Computed values

With PBEsol, we obtain for hexagonal Fe₂ZrSb (No. 194) (remark: not the ground state) a magnetic moment per formula unit of 2.18 μB.

With r²SCAN, we obtain for orthorhombic yttrium chromite (YCrO₃) (No. 62) a total spin moment of 0.00 μB/formula unit.